MgZnW2O8 (P2) by MACE-MPA-0 (machine-learned potential) → unit cell volume 138.7 Å³, number of formula units Z 1